DFT results

Within revTPSS, SrY3Zn2 (space group P4/mmm) (keeping the SrCa3Zn2 lattice) is found to have a DOS within ~0.2 eV of EF of 1.488 states/eV per atom.